Formula; Space group; Functional; Refractive index at long wavelengths; Electronic permittivity; Refractive index at 589 nm; Birefringence at long wavelengths; Birefringence at 589 nm; Abbe number
Rb3LiMn2Cl8; P-3m1; r²SCAN+U+rVV10 shifted to the HSE06 gap; 1.64; 2.70; 1.66; 0.029; 0.031; 44
CsS2O4; P21/c; r²SCAN shifted to the HSE06 gap; 1.66; 2.75; 1.68; 0.078; 0.091; 34